Simulation summary

Calculations on Sc₄Co intermetallic [I4₁/amd] with r2SCAN yield an interband ε2 (3 eV) of 14 and an interband ε2 (5 eV) of 5.2.